Q: What does PBEsol + spin-orbit coupling give for HfTe₃ (No. 11)?
A: The root-mean-square Fermi velocity is 0.69 ×10⁶ m/s, the ħω_ln is 10 meV, the Allen–Dynes root-mean-square phonon frequency ω2 is 12 meV, the λ⟨ω²⟩ is 60 meV², the phonon energy at 50% of the integrated e-ph coupling strength λ is 11 meV and the phonon cutoff energy is 23 meV.